According to r2SCAN+rVV10, TaP(101) on CuAl(10-1) has a work of separation of 2.65 J/m², a shortest distance across of 2.24 Å and a contact potential of 0.24 eV.
At the r²SCAN level, monoclinic Na3PaTi2S6 in C2/m shows a nearest neighbours (Ti–S) of 2.55 Å, a nearest neighbours (Pa–S) of 2.68 Å and a nearest neighbours (Na–S) of 2.79 Å.
According to optB86b-vdW, rhombohedral NaInO2 in R3m has a volume of 12.9 Å³ per atom.
According to r²SCAN, SrY3Ir8 in R3m has a states at Fermi level with spin-orbit coupling of 0.72 per eV per atom.
According to HSE, orthorhombic Ti3MoPt(001) in Cmcm (4.4-Å-thick slab) has a work function of 4.31 eV.
Experimentally, CaIn2O4 (Pnma) has a band gap of 3.2 eV (powder, approximate, RuO2-loaded photocatalyst). At the HSE level, CaIn2O4 in Cmcm shows a calculated band gap of 3.18 eV.
At the r²SCAN level, orthorhombic Ba3Mg4Ag4 in Immm shows a plasma frequency of 3.03 eV, a rms Fermi velocity of 4.30 ×10⁵ m/s, a resistivity times mean free path of 24.8 ×10⁻¹⁶ Ω m², a lowest plasma frequency of 2.34 eV, a highest plasma frequency of 3.49 eV and a resistivity times mean free path along best axis of 19.5 ×10⁻¹⁶ Ω m².
At the r²SCAN level, a randomly mixed alloy of Cu2GeSe0.733S2.267 in Imm2 shows a mixing energy of 4.8 meV/atom, an interaction parameter of 0.052 eV per shared site, a density of 4.80 g/cm³ and a volume above Vegard's law of -0.1 %.